Simulation summary

We ran PBEsol+DMFT on the (100) surface of SrLaNiO4 in I4mm (9.5 Å film) and found that its largest screened d-shell local moment in the paramagnetic phase is 1.121 μ_B and its largest unscreened (instantaneous) d-shell local moment is 1.488 μ_B.

We ran r2SCAN on Pt₃Mg₂Sc₂ in R-3m, no. 166 and found that its closest Mg–Pt contact distance is 2.67 angstrom and its closest Sc–Pt contact distance is 2.71 angstrom.

We ran PBEsol on Sn2CuIn in P4/mmm (remark: without LO-TO splitting) and found that its highest phonon wavenumber at q = 0 (without LO–TO splitting) is 136 cm-1.

When n-type carriers in BiAgP₂S₆ in P-1, no. 2 is calculated with HSE06 + spin-orbit coupling, the S (600 K, doping 1e+18 cm⁻³) is -519 uV/K, the S (600 K, doping 1e+19 cm⁻³) is -323 uV/K, the S (600 K, doping 1e+20 cm⁻³) is -147 uV/K and the S (600 K, doping 1e+21 cm⁻³) is -33 uV/K.

When Cu3PtO4 in Pmna is calculated with r2SCAN+U+rVV10, the mean atomic volume is 11 A^3/atom.

We ran r2SCAN+rVV10 on C9H12LiNO3 in P-1 and found that its abs(C_Q) for N is 2.55 MHz and its highest ν_NQR(N) is 1.99 MHz.

When the (001) ordered GeSe₀.₈₇₅S₀.₁₂₅ surface in P-1, no. 2 is calculated with r2SCAN+D4, the E_surf is 0.2 J/m².

We ran HSE06 + spin-orbit coupling on n-type carriers in Bi₂SrO₆ in P6₃/mcm, no. 193 and found that its peak thermoelectric power factor per relaxation time at 300 K is 2.6 ×10¹⁰ W/(m K² s), its peak thermoelectric power factor per relaxation time at 600 K is 7.4 ×10¹⁰ W/(m K² s) and its peak thermoelectric power factor per relaxation time at 900 K is 14 ×10¹⁰ W/(m K² s).

We ran r2SCAN+rVV10 on AcCeK₂Se₄ in P2/m, no. 10 and found that its CBM effective mass is 22.00 m₀.

When ScLu₃S₈ in P1, no. 1 is calculated with PBEsol, the lowest Γ-point phonon frequency excluding acoustic modes (imaginary reported as negative) is 61.12 cm-1, the average high-frequency dielectric constant is 8.084 and the polarization-averaged long-wavelength refractive index is 2.843.

We ran r2SCAN+rVV10 on Ga2Se5 in I4/m and found that its calculated bandgap energy is 1.9 eV.

When MgGeAs2 in I-42d is calculated with LDA, the mean atomic volume is 24 A^3/atom.

We ran r2SCAN on Zr₆C₃O₂N in C2/m, no. 12 and found that its elastic stiffness C46 is 21.3 GPa.

When TiV2Rh in F-43m is calculated with r2SCAN, the saturation magnetisation μ_0M_s is 0.17 T and the spin polarization P at the Fermi energy is -71 %.

We ran r2SCAN+rVV10 on SnSrSb in P4/nmm, no. 129 and found that its N(E_F) is 0.32 per eV per atom.

We ran r2SCAN on orthorhombic Zr₂WO₁₂P₂ and found that its shear modulus μ is 36.7 GPa, its Young's modulus is 93.1 GPa, its Poisson ratio (ν) is 0.27, its density is 3.83 g/cm^3, its bulk modulus −V(∂P/∂V) is 63.0 GPa and its universal anisotropy index A^U is 0.46. In experiments on it, the Young's modulus is 74 GPa (ceramic, sintered with MgO additive, about 97% dense), the Poisson's ratio is 0.25 (ceramic, sintered with MgO additive, about 97% dense) and the bulk modulus is 61.3 GPa (298 K).